Calculated properties

crystal & symmetry & theory & result \\
\hline
rock-salt LaAs & Fm-3m & GGA-PBEsol & volume of the unit cell (Z = 4) 227.6 Å³ \\
MgYAl & P6$_{3}$/mmc & LDA & volume of the unit cell 133.7 Å³; number of atoms in the cell 6 \\